DFT results

ScPd2Zn2 [C2/m], (110) surface, ending in half a plane of Sc over Zn / DFT-r2SCAN / surface energy σ: 1.55 J/m²
KMo3O8 [C2/c, no. 15], (0 0 1)-oriented surface / r²SCAN+U / surface energy σ: 0.24 J/m²
Ni2Co3O8 [C2/m, no. 12], (1 0 0)-oriented surface, Ni-terminated, with 2 O beneath / DFT-r2SCAN / surface energy σ: 0.94 J/m²
ReB [P-6m2], (11-20) surface / DFT-r2SCAN / surface energy σ: 3.70 J/m²
sodium yttrium sulfide [R-3m, no. 166], (10-14)-oriented surface / r²SCAN+rVV10 / surface energy σ: 0.63 J/m²
PtPdTeSe3 [Pc], (010) surface, 12.0 Å film / DFT-r2SCAN (remark: doubtful: it includes the strain energy of another functional's geometry) / surface energy σ: 0.67 J/m²
kesterite Cu2BeSnSe4, (2 1 1)-oriented surface / DFT-r2SCAN (remark: may be polar) / surface energy σ: 0.50 J/m²
Cu2CdSnSeS3 [Cm, no. 8], (0 1 0)-oriented surface / DFT-r2SCAN / surface energy σ: 0.58 J/m²
Mg2YPd4Al [R-3m, no. 166], (10-10)-oriented surface, thickness t = 5.2 Å / DFT-PBEsol / surface energy σ: 1.36 J/m²
AcNbO4 [I41/a, no. 88], (0 0 1)-oriented surface / DFT-r2SCAN / surface energy σ: 0.75 J/m²
Sc3Te [Cmcm, no. 63], (0 0 1)-oriented surface / DFT-r2SCAN / surface energy σ: 1.07 J/m²
Sc2Ti2O7 [Fd-3m, no. 227], (2 1 1)-oriented surface / DFT-r2SCAN (remark: perhaps lowered by a distortion) / surface energy σ: 1.12 J/m²
BeAl2SiN4 [I-42m, no. 121], (1 0 1)-oriented surface / DFT-r2SCAN / surface energy σ: 3.06 J/m²
CsHg2AuSi2Te6 [P2/c], (012) surface / r²SCAN+rVV10 / surface energy σ: 0.18 J/m²
SrZn3 [C2/m, no. 12], (1 0 0)-oriented surface, thickness t = 6.1 Å / PET-OMAD-S (machine-learned potential) / surface energy σ: 0.56 J/m²
Zr4N5 [C2/m, no. 12], (0 0 1)-oriented surface / DFT-r2SCAN / surface energy σ: 1.42 J/m²
Bi3PtO7 [C2221, no. 20], (0 1 1)-oriented surface / r²SCAN+rVV10 / surface energy σ: 0.86 J/m²
Pt4ZnSi3 [Pmn21, no. 31], (2 1 1)-oriented surface / DFT-PBEsol / surface energy σ: 1.69 J/m²
Ti3P [P42/n], (120) surface / DFT-r2SCAN / surface energy σ: 2.10 J/m²
ScNi2In2 [P-3m1, no. 164], (01-11)-oriented surface, non-spin-polarized / r²SCAN+rVV10 / surface energy σ: 1.67 J/m²
(C2H6)(CH4)(HCl)2(PBrF2) [P1, no. 1], (1 0 -1)-oriented surface / r²SCAN+rVV10 (remark: perhaps lowered by a distortion) / surface energy σ: 0.09 J/m²
La7YO12 [P3m1, no. 156], (0001)-oriented surface / DFT-r2SCAN / surface energy σ: 0.82 J/m²
Ti2MoC2N [P63/mmc, no. 194], (20-21)-oriented surface / DFT-r2SCAN / surface energy σ: 2.42 J/m²
BaCrP2O7 [P-1, no. 2], (0 1 1)-oriented surface, O-terminated, with O and Ba beneath / r²SCAN+U / surface energy σ: 0.55 J/m²
MoRe2Os [Pmm2, no. 25], (1 0 0)-oriented surface / DFT-r2SCAN / surface energy σ: 3.06 J/m²
Rb22Zn5As10O [P-1, no. 2], (0 0 1)-oriented surface / r²SCAN+rVV10 / surface energy σ: 0.21 J/m²
In2SeS [Pmn21, no. 31], (1 0 0)-oriented surface, thickness t = 10.1 Å / MACE-MPA-0 (machine-learned potential) / surface energy σ: 0.45 J/m²
ilmenite magnesium metastannate, (0001)-oriented surface / r²SCAN+rVV10 / surface energy σ: 1.25 J/m²
Sc2ZrN3 [C2/m, no. 12], (1 0 -1)-oriented surface / DFT-r2SCAN / surface energy σ: 1.48 J/m²
V2Cr2C3 [Cmcm], (001) surface / DFT-r2SCAN / surface energy σ: 2.33 J/m²
CsCuCdS2 [Cmme, no. 67], (2 2 1)-oriented surface / DFT-r2SCAN / surface energy σ: 0.35 J/m²
iron trialuminide [P42/mnm, no. 136], (1 1 0)-oriented surface, non-spin-polarized / DFT-r2SCAN (remark: may be polar) / surface energy σ: 2.03 J/m²